Computed values

## Sc2NS in R-3m, rhombohedral
HSE06 results
density of states N(E) averaged over approximately EF ± 0.4 eV: 0.271 states/eV per atom
frequency of the highest optical mode at Γ in the computed cell: 455.6 cm⁻¹

## Hf3Si in Pm-3n
MS1 results
density of states N(E) averaged over approximately EF ± 0.4 eV: 1.036 states/eV per atom

## Sc4Nb4Sn3Ge in I4mm
r2SCAN+rVV10 results
density of states N(E) averaged over approximately EF ± 0.4 eV: 0.746 states/eV per atom

## Cs4BiSb3N4 in Cm, monoclinic
HSE06 results
remark: doubtful: it relaxed to a cell whose proportions differ from the given one's by over 8%
density of states N(E) averaged over approximately EF ± 0.4 eV: 0.526 states/eV per atom
formation energy referenced to the C2/m phases of CsBiN and CsSbN: -1.061 meV per atom